Crystal, Method, Remark, Result
amorphous Sb23Ge7Se46Te24, r2SCAN with HSE06's shift, "a learned potential made the glass; this method failed a lab check: Tauc gap, between like materials", computed Tauc gap 0.986 eV
amorphous Ge18Sb17Se65, r2SCAN with HSE06's shift, "a learned potential made the glass; this method failed a lab check: Tauc gap, between like materials", computed Tauc gap 1.629 eV
melt-quenched amorphous Hf-doped Ta2O5 (13 cation % Hf), r2SCAN with HSE06's shift, a learned potential made the glass, computed Tauc gap 4.644 eV; refractive index at 633 nm 2.115
"melt-quenched amorphous germanium-antimony-sulfur (49 at.% Ge, 15 at.% Sb and 36 at.% S)", r2SCAN with HSE06's shift, "a learned potential made the glass; this method failed a lab check: Tauc gap, between like materials", computed Tauc gap 0.596 eV
melt-quenched amorphous Ge2TeSe2, r2SCAN with HSE06's shift, "a learned potential made the glass; this method failed a lab check: Tauc gap, between like materials", computed Tauc gap 0.811 eV
melt-quenched amorphous SiTe, r2SCAN with HSE06's shift, "a learned potential made the glass; this method failed a lab check: Tauc gap, between like materials", computed Tauc gap 1.000 eV
melt-quenched amorphous Ba-Hf-Ta-O (cation ratio Ba:Hf:Ta = 37:34:29), r2SCAN with HSE06's shift, a learned potential made the glass, computed Tauc gap 5.289 eV; refractive index at 633 nm 1.924
melt-quenched amorphous Si19.7Al13.3Y4.9O52.8N9.3, r2SCAN with HSE06's shift, a learned potential made the glass, computed Tauc gap 5.498 eV; refractive index at 633 nm 1.706
melt-quenched amorphous Na/Zn-doped SiO2 (15 cation % Na and 5 cation % Zn), r2SCAN with HSE06's shift, a learned potential made the glass, computed Tauc gap 6.180 eV; refractive index at 633 nm 1.498
melt-quenched amorphous Hf-Lu-O (cation ratio Hf:Lu = 53:47), r2SCAN with HSE06's shift, a learned potential made the glass, computed Tauc gap 5.48 eV; refractive index at 633 nm 2.039
amorphous Zr36Ta30Ge22Te12 oxide, r2SCAN with HSE06's shift, a learned potential made the glass, computed Tauc gap 4.60 eV; refractive index at 633 nm 2.047
amorphous Ge16Si11P6Se67, r2SCAN with HSE06's shift, "a learned potential made the glass; this method failed a lab check: Tauc gap, between like materials", computed Tauc gap 1.602 eV
amorphous Al58Hf23La19 oxide, r2SCAN with HSE06's shift, a learned potential made the glass, computed Tauc gap 5.97 eV; refractive index at 633 nm 1.846
"melt-quenched amorphous germanium-tellurium-selenium (33 at.% Ge, 31 at.% Te and 36 at.% Se)", r2SCAN with HSE06's shift, "a learned potential made the glass; this method failed a lab check: Tauc gap, between like materials", computed Tauc gap 0.991 eV